Simulation summary

formula  space group  method  remark  result
Pd  Fm-3m  LDA  -  unit cell volume 56.28 Å³; number of atoms in the cell 4
Ge4 Li3 Ni8 Zn1  #139  HSE06  -  unit-cell volume 377.1 Å³; number of formula units Z 2; volume per atom 11.79 Å³
2H-YCuO2  #194  SCAN+rVV10  -  volume of the unit cell 121.6 Å³; number of formula units Z 2; volume per atom 15.20 Å³
Hf1 O4 Si1  #119  PBEsol  -  unit cell volume 134.6 Å³; number of formula units Z 2
Al1 Mo1  #123  HSE06  -  unit-cell volume 30.16 Å³; number of atoms in the cell 2
As1 Pb2 Sb3 Sn2  #12  PBEsol  -  conventional cell volume 450.4 Å³; number of atoms in the cell 16
Cd1 Nb1 W8  #12  r²SCAN  -  volume of the unit cell (Z = 4) 658.8 Å³; volume per atom 16.47 Å³
C1 Si1 Ta1 Zr1  #160  PBEsol  -  cell volume (hexagonal axes, 12 atoms) 176.5 Å³
Sc3CoAl3Ge2  P-62m  PBEsol  -  cell volume (9 atoms) 148.4 Å³
Ti4TaCu5  P4/mmm  PET-OMat-S (machine-learned potential)  -  unit cell volume (Z = 1) 145.2 Å³; volume per atom 14.52 Å³
K1 Se1  #71  LDA  doubtful: it relaxed to a cell whose proportions differ from the given one's by over 8%  volume of the conventional unit cell (8 atoms) 257.1 Å³
Bi1 Fe1 O3  #160  PET-OMat-S (machine-learned potential)  -  unit-cell volume (hexagonal axes) 202.5 Å³; number of atoms in the cell 15
Ga1 V1  #11  PBEsol  -  cell volume 54.32 Å³; number of atoms in the cell 4; volume per atom 13.58 Å³
Ca1 Ge1 Mg1  #62  PET-OMAD-S (machine-learned potential)  -  conventional cell volume (Z = 4) 271.9 Å³
Hg15 Mn2 S3  #187  PBEsol  -  unit cell volume (Z = 1) 445.2 Å³
Mg1 Sr1 Zn4  #191  r²SCAN  -  cell volume (Z = 1) 123.2 Å³